Simulation summary

orthorhombic Na₂TeO₄ [Pbcn]
functional: r2SCAN+rVV10
unit-cell volume: 358.1 Å³
number of formula units Z: 4

Ti3Ru5Al2 [P4/mmm]
functional: r2SCAN
unit-cell volume: 140.1 Å³
number of formula units Z: 1
volume per atom: 14.01 Å³